First-principles data

According to r²SCAN, GeGaF5 [C2/c] (on the lattice of SnGaF5) has a median energy of the optical transitions of 9.268 eV.
At the rSCAN level, chalcopyrite GaAgSe2 shows a median energy of the optical transitions of 4.794 eV.
According to GGA-PBEsol, Bi2S3 [P-421c] has a median energy of the optical transitions of 3.206 eV.
At the GGA-PBEsol level, orthorhombic Mg4SSe2Te [Aem2] shows a median energy of the optical transitions of 5.710 eV and an energy relative to the I-42m order of 5.573 meV/atom.
According to mBEEF, B1 MgTe (+1% strain along the [001] axis, no transverse cell relaxation) has a median energy of the optical transitions of 4.892 eV, an energy relative to the unstrained cell of 0.735 meV/atom and a uniaxial stress, positive in tension of 0.908 GPa.
At the DD-PBE0 level, tetragonal Ti2PbBaO6 [P4mm] (SL with (m, n) = (1, 1)) shows a median energy of the optical transitions of 7.615 eV.
At the r²SCAN level, orthorhombic Zr3SnPb2O9 [Cmmm] shows a median energy of the optical transitions of 6.146 eV.